Simulation summary

compound; space group; theory; result
MnGaF₅; No. 71; r²SCAN+U; "average partial charge on manganese by Bader partitioning 1.69 e; average partial charge on gallium by Bader partitioning 2.24 e; average partial charge on fluorine by Bader partitioning -0.79 e"
ScPd₆Sn; No. 123; DFT-r2SCAN; "average partial charge on scandium by Bader partitioning 1.67 e; average partial charge on palladium by Bader partitioning -0.43 e; average partial charge on tin by Bader partitioning 0.88 e"
Li4TaN3; Ibca; DFT-r2SCAN; "average partial charge on lithium by Bader partitioning 0.87 e; average partial charge on tantalum by Bader partitioning 2.34 e; average partial charge on nitrogen by Bader partitioning -1.93 e"
Ca₃CuAg₂; No. 62; DFT-r2SCAN; "average partial charge on calcium by Bader partitioning 1.33 e; average partial charge on copper by Bader partitioning -0.87 e; average partial charge on silver by Bader partitioning -1.56 e"
Zr₆Co₁₆Si₇; No. 225; DFT-r2SCAN; "average partial charge on zirconium by Bader partitioning 1.48 e; average partial charge on cobalt by Bader partitioning -0.49 e; average partial charge on silicon by Bader partitioning -0.15 e"
Ba2InTe4; P-1; r²SCAN+rVV10; "average partial charge on barium by Bader partitioning 1.42 e; average partial charge on indium by Bader partitioning 0.81 e; average partial charge on tellurium by Bader partitioning -0.91 e"
YNiIn₂; No. 63; DFT-r2SCAN; "average partial charge on yttrium by Bader partitioning 1.61 e; average partial charge on nickel by Bader partitioning -0.90 e; average partial charge on indium by Bader partitioning -0.36 e"
Cs2CaSnF6; Fm-3m; DFT-r2SCAN; "average partial charge on cesium by Bader partitioning 0.91 e; average partial charge on calcium by Bader partitioning 1.66 e; average partial charge on tin by Bader partitioning 1.64 e; average partial charge on fluorine by Bader partitioning -0.85 e"
In₃AsP₂; No. 9; r²SCAN+rVV10; "average partial charge on indium by Bader partitioning 0.92 e; average partial charge on arsenic by Bader partitioning -0.85 e; average partial charge on phosphorus by Bader partitioning -0.96 e"
Tl₃YI₆; No. 5; r²SCAN+rVV10; "average partial charge on thallium by Bader partitioning 0.59 e; average partial charge on yttrium by Bader partitioning 1.97 e; average partial charge on iodine by Bader partitioning -0.63 e"
Mn(CO₃)₂; No. 14; r²SCAN+U; "average partial charge on manganese by Bader partitioning 2.10 e; average partial charge on carbon by Bader partitioning 2.41 e; average partial charge on oxygen by Bader partitioning -1.15 e"
Rb2OsF8; Imm2; DFT-r2SCAN; "average partial charge on rubidium by Bader partitioning 0.94 e; average partial charge on osmium by Bader partitioning 2.95 e; average partial charge on fluorine by Bader partitioning -0.60 e"
Zr₆TiBi₂; No. 189; DFT-r2SCAN; "average partial charge on zirconium by Bader partitioning 0.76 e; average partial charge on titanium by Bader partitioning -1.11 e; average partial charge on bismuth by Bader partitioning -1.71 e"
Ba₂Cu₂Zn₁₅; No. 166; DFT-r2SCAN; "average partial charge on barium by Bader partitioning 1.12 e; average partial charge on copper by Bader partitioning -0.17 e; average partial charge on zinc by Bader partitioning -0.13 e"
Sc2CrC2; C2/m; DFT-r2SCAN; "average partial charge on scandium by Bader partitioning 1.65 e; average partial charge on chromium by Bader partitioning 0.56 e; average partial charge on carbon by Bader partitioning -1.93 e"
Sc₂InSn; No. 123; DFT-r2SCAN; "average partial charge on scandium by Bader partitioning 1.22 e; average partial charge on indium by Bader partitioning -1.06 e; average partial charge on tin by Bader partitioning -1.39 e"